DFT results

| Crystal | Case | Method | HSE06-calculated migration energy Em of Cu_i along the easiest route [eV] |
|---|---|---|---|
| orthorhombic LaScO3 | ion: Cu, by: interstitial, directions: 1 | a search for hops corrected in HSE06 (with a learned potential, which alone relaxed some or all structures) | 0.41 |